Simulation summary

With SevenNet-l3i5 (machine-learned potential), we obtain for CoCuSnBi in P3m1 a GH of 19.23 GPa, a Young's modulus (Voigt–Reuss–Hill average) of 53.91 GPa, an elastic modulus C11 of 110.8 GPa, an elastic modulus C12 of 92.97 GPa, an elastic modulus C13 of 72.66 GPa and an elastic modulus C33 of 127.2 GPa.